When ThN (Fm-3m) is measured, the formation enthalpy is -93.5 kcal/mol, or -2.03 eV/atom (single crystal, 298 K). rocksalt thorium mononitride was studied in BEEF-vdW, where its energy of formation equals -1.52 eV per atom.
Ag3SnI2F6 (C2/m) was studied in DFT-r2SCAN, where its energy of formation equals -1.58 eV per atom.
Within DFT-PBEsol, H₈PNF₂ (F4̄3m, no. 216) is found to have an energy of formation of -0.70 eV per atom.
K3NpSb2Se6 (C2/m) was studied in r2SCAN+rVV10, where its energy of formation equals -1.13 eV per atom.
LiCuTe (F-43m) was studied in DFT-r2SCAN, where its energy of formation equals -0.56 eV per atom.
Au₂Ag₃NiIn₂ (Amm2, no. 38) was studied in MS-B86bl (remark: doubtful: it includes the strain energy of another functional's geometry), where its energy of formation equals -0.06 eV per atom.
Within r2SCAN+rVV10, Ag₂ZnSiO₄ (I4̄2m, no. 121) is found to have an energy of formation of -1.60 eV per atom.
Within r2SCAN+rVV10, CCl3F (Pbca) is found to have an energy of formation of -0.72 eV per atom.
Zr₃MoN₅ (Cmcm, no. 63) was studied in DFT-r2SCAN, where its energy of formation equals -1.48 eV per atom.
chalcopyrite copper gallium sulfide was studied in DFT-r2SCAN, where its energy of formation equals -0.73 eV per atom.
NaBiMn₂Cl₈ (P2/m, no. 10) was studied in r2SCAN+U+rVV10, where its energy of formation equals -1.52 eV per atom.
Within DFT-r2SCAN, K₂MoAs₂O₉ (P2₁/c, no. 14) is found to have an energy of formation of -1.81 eV per atom.